Calculated properties

Calculations on LaSeO3F in P21/m with GGA-PBEsol yield a volume of the conventional unit cell of 229.4 Å³ and a number of atoms in the cell of 12.